crystal  symmetry  case  theory  remark  result
monoclinic strontium metaniobate  -  hydrogen interstitial defect (H_i)  DD-RSH-CAM  further charges may be stable  transition level above valence band (+1/0) 4.83 eV; transition level below conduction band (+1/0) 0.79 eV
AgPo  P63/mmc  -  r²SCAN  -  net moment 0.0 μB per atom
α-terbium(III) sulfide  -  terbium interstitial (Tb_i), under the most favorable growth conditions for the defect  r2SCAN with HSE06 band edges  further charges may be stable  formation energy with Fermi level at valence band top (charge +3) -0.92 eV; formation energy with Fermi level at valence band top (charge +2) 0.23 eV; formation energy with Fermi level at valence band top (charge +1) 1.47 eV; formation energy with Fermi level at valence band top (charge 0) 2.77 eV
GaAl3As3Sb  R3m  -  GGA-PBEsol  -  lowest optical phonon at the zone centre (negative if imaginary) 70.98 cm⁻¹; mean lattice thermal conductivity at 300 K 31.82 W/(m K); lattice thermal conductivity across the c axis at 300 K 30.85 W/(m K); lattice thermal conductivity along the c axis at 300 K 33.75 W/(m K); mean lattice thermal conductivity at 300 K with a single isotope of each element 32.20 W/(m K)
CrSb (10-10) (P63/mmc) covered by NbAs (001) (I41md)  -  -  r2SCAN+rVV10  -  shortest distance across 2.78 Å
C2Si3  Cm  -  PET-OMat-S (machine-learned potential)  -  volume 12 Å³ per atom
CdCeCsSe3  Cmcm  -  r2SCAN+rVV10  -  mean Bader basin volume (Cs) 38.8 Å³; mean Bader basin volume (Ce) 21.2 Å³; mean Bader basin volume (Cd) 20.6 Å³; mean Bader basin volume (Se) 38.9 Å³
Pt2Si2Sm(101)  P4/nmm  terminated by a half layer of Sm over PtSi  r²SCAN  -  surface energy 1.5 J/m²
Sn2Sb2O4ICl  Amm2  -  DFT-LDA  -  hole mass (harmonic mean over directions) 5.288 m_e
tungsten dinitride  Fd-3m  -  GW (G0W0@r2SCAN)  -  calculated band gap 1.4 eV
Y2Pt3AuGa4  P-4m2  -  r²SCAN  -  plasma frequency 4.88 eV; rms Fermi velocity 5.93 ×10⁵ m/s; resistivity times mean free path 12.9 ×10⁻¹⁶ Ω m²; lowest plasma frequency 2.85 eV; highest plasma frequency 5.63 eV; resistivity times mean free path along best axis 9.78 ×10⁻¹⁶ Ω m²
F6GeTi  P213  -  HSE  -  calculated least direct gap 5.03 eV
In5Sc4Zr  P4/mmm  -  r²SCAN  -  largest spin moment within a sphere 0.41 μB
Al2Cd3La  P6/mmm  -  HSE  -  bulk modulus 59 GPa
KP2Po  P21/m  -  r2SCAN+rVV10  -  energy of formation -0.5 eV per atom
MnP2S6  C2  -  r2SCAN+rVV10  -  hole mass (along b) 0.99 m_e; hole mass (at 5° from a) 1.4 m_e; hole mass (at 5° from the normal to the ab plane) 12 m_e